Mn2Ti2O7 (space group C2/m, monoclinic); r2SCAN+U; dE_g/dP: 11.7 meV/GPa; theoretical V(dE_g/dV): -1.22 eV; theoretical direct band gap deformation potential ∂Eg,dir/∂ln V: -1.13 eV; logarithmic volume derivative of the magnetic moment: 0.20; bulk modulus (K): 104 GPa
YSe2 (space group Immm, orthorhombic); r2SCAN+rVV10; dE_g/dP: -92.8 meV/GPa; theoretical V(dE_g/dV): 5.15 eV; theoretical direct band gap deformation potential ∂Eg,dir/∂ln V: 5.25 eV; bulk modulus (K): 55.5 GPa
V2OF4 (space group C2/c, monoclinic); r2SCAN+U; dE_g/dP: 3.1 meV/GPa; theoretical V(dE_g/dV): -0.25 eV; theoretical direct band gap deformation potential ∂Eg,dir/∂ln V: -0.28 eV; logarithmic volume derivative of the magnetic moment: 0.17; bulk modulus (K): 80.7 GPa
Sr2AlSbS5 (space group Cmc2_1, orthorhombic); r²SCAN; dE_g/dP: -23.0 meV/GPa; theoretical V(dE_g/dV): 1.10 eV; theoretical direct band gap deformation potential ∂Eg,dir/∂ln V: 0.79 eV; bulk modulus (K): 47.7 GPa